[r²SCAN + SOC] VO2F (space group #62), hole carriers: S at carrier concentration 1e+18 cm⁻³ and T = 300 K = 716 uV/K, S at carrier concentration 1e+19 cm⁻³ and T = 300 K = 517 uV/K, S at carrier concentration 1e+20 cm⁻³ and T = 300 K = 320 uV/K, S at carrier concentration 1e+21 cm⁻³ and T = 300 K = 129 uV/K
[DFT (r2SCAN)] Pd8GaSn2 (space group Immm): plasma energy ħω_p = 4.85 eV, root-mean-square Fermi velocity = 7.00 ×10⁵ m/s, bulk resistivity × electron mean free path = 15.2 ×10⁻¹⁶ Ω m², minimum plasma frequency = 4.62 eV, ω_p,max = 5.21 eV, ρ × λ (best axis) = 13.2 ×10⁻¹⁶ Ω m²
[rVV10] C8H6S2 (space group #14), uniaxial strain ε = +0.75% along [001]: hole conductivity effective mass (directional harmonic mean) = 3.772 mₑ, strain energy = 0.043 meV atom⁻¹, σ (uniaxial, tension positive) = 0.096 GPa
[DFT (r2SCAN)] Sr2Pd6Sb3 (space group #189): imaginary part of the dielectric constant due to interband transitions at 3 eV = 8.3, imaginary part of the dielectric constant due to interband transitions at 5 eV = 5.0
[hybrid DFT (HSE06)] Nb4InGaC2 (space group #187): density of states N(E) averaged over approximately E_F ± 0.2 eV = 0.322 states/eV per atom
[r²SCAN+rVV10] C10H8Br2Fe (space group P21): mean Bader effective charge Q_B of Fe = 0.84 e, mean Bader effective charge Q_B of C = -0.14 e, mean Bader effective charge Q_B of H = 0.09 e, mean Bader effective charge Q_B of Br = -0.07 e
[r²SCAN + SOC] KTaCl6 (space group #15): r2SCAN gap with SOC = 2.97 eV
[PBEsol+DMFT] CrCo3 (space group #139), +1% (001) biaxial strain, out-of-plane dimension fixed: largest local d moment surviving at long times in the paramagnet = 0.497 Bohr magnetons, largest equal-time local magnetic moment of any d shell = 2.091 Bohr magnetons, m*/m_band = 1.678